With hybrid DFT (HSE06), we obtain for CrTiNbO6 (P312, No. 149) a calculated VBM–CBM gap of 3.33 eV.
With DFT (r2SCAN), we obtain for the 155Gd Mössbauer spectrum of Ba2Gd2Co4O11 (P2/m) an isomer shift δ at the Gd site referred to a source embedded in SmPd3 of 0.63 mm/s, a Gd quadrupole coupling constant of 1.28 mm/s, an EFG Vzz (Gd) of 2.92 ×10²¹ V/m² and an asymmetry parameter η of the Gd EFG tensor of 0.43.
Calculations on Na3Pm2TmSe6 (C2/m, No. 12) with r2SCAN+rVV10 shifted to the HSE06 gap yield a long-wavelength index of refraction of 2.38, a high-frequency dielectric constant of 5.67, an index of refraction at 589 nm of 2.55, a zero-frequency electronic birefringence Δn(0) of 0.138, a double refraction for 589 nm light of 0.188 and a V-number of 10.
With r2SCAN+rVV10, we obtain for cubic CoSi2(111) on top of cubic ZnSe(110) a shortest film–substrate distance of 2.35 Å and an interfacial dipole energy of 0.65 eV.
With DFT (r2SCAN), we obtain for the 119Sn Mössbauer spectrum of Mg3Pt2Sn (Pmc21) an isomer shift at Sn nuclei (CaSnO3 or SnO2 standard) of 1.89 mm/s, a quadrupole splitting ΔEQ of Sn of -0.61 mm/s, an EFG Vzz (Sn) of 7.28 ×10²¹ V/m² and an asymmetry parameter η of the Sn EFG tensor of 0.17.
With r2SCAN+rVV10, we obtain for FrSnSe2S (P-1, No. 2) a mean atoms-in-molecules (AIM) charge on Fr of 0.82 e, a mean atoms-in-molecules (AIM) charge on Sn of 1.45 e, a mean atoms-in-molecules (AIM) charge on Se of -0.65 e and a mean atoms-in-molecules (AIM) charge on S of -0.98 e.
With DFT (r2SCAN), we obtain for Sr2Ca(AsO4)2 (R-3m, No. 166) a stiffness matrix element C11 of 150 GPa, a stiffness matrix element C12 of 56.0 GPa, a stiffness matrix element C13 of 62.4 GPa, a stiffness matrix element C33 of 223 GPa, a stiffness matrix element C44 of 32.9 GPa and a stiffness matrix element C14 of -0.6 GPa.
Calculations on electrons as charge carriers in CsHS2O7 (P-1, No. 2) with HSE06 + spin-orbit coupling yield a thermopower at 900 K for a doping level of 1e+18 cm⁻³ of -561 uV/K, a thermopower at 900 K for a doping level of 1e+19 cm⁻³ of -364 uV/K and a thermopower at 900 K for a doping level of 1e+20 cm⁻³ of -178 uV/K.
With r2SCAN+rVV10, we obtain for orthorhombic YGe3(021) on top of rhombohedral CaSnF6(01-12) (remark: this method failed a lab check: work of separation) a work of separation W_sep of 0.49 J m⁻².
Calculations on C15H12ClN3O (P-1, No. 2) with r2SCAN+rVV10 yield an energy above hull (E_hull) of 285 meV/atom, an atomization energy per atom of 5.11 eV per atom and a mass density of 1.55 g cm⁻³.
With DFT (r2SCAN), we obtain for Sc2MgAu3 (P4/mmm, No. 123) an ε′(633 nm) of -7.8 and an ε″(633 nm) of 11.
Calculations on La(H2PO2)3 (P-1, No. 2) with r2SCAN shifted to the HSE06 gap yield an energy at which direct absorption first reaches 1 per micrometre of 7.16 eV, a calculated blueshift of the absorption onset from the bandgap of 0.17 eV, an energy at which direct absorption first reaches 10 per micrometre of 7.65 eV, an α at 589 nm (direct transitions only) of 0.00 per μm and an ideal PCE at 0.5 μm absorber thickness (direct transitions only) of 0.0 %.